Simulation summary

Formula & Symmetry & Functional & Result \\
\hline
C16H18O2 & P21/c, No. 14 & r2SCAN+rVV10 & mean net atomic charge of C from Bader analysis 0.10 e; mean net atomic charge of H from Bader analysis 0.04 e; mean net atomic charge of O from Bader analysis -1.16 e \\
Li3PaPu2Se6 & C2/m, No. 12 & r2SCAN & mean net atomic charge of Li from Bader analysis 0.91 e; mean net atomic charge of Pa from Bader analysis 2.05 e; mean net atomic charge of Pu from Bader analysis 1.60 e; mean net atomic charge of Se from Bader analysis -1.33 e \\
Cu3MgZr2 & P-3m1, No. 164 & r2SCAN & mean net atomic charge of Mg from Bader analysis 1.55 e; mean net atomic charge of Zr from Bader analysis 1.32 e; mean net atomic charge of Cu from Bader analysis -1.40 e \\
Cl6Cu2K2Pd & C2/m, No. 12 & r2SCAN+rVV10 & mean net atomic charge of K from Bader analysis 0.87 e; mean net atomic charge of Cu from Bader analysis 0.64 e; mean net atomic charge of Pd from Bader analysis 0.58 e; mean net atomic charge of Cl from Bader analysis -0.60 e \\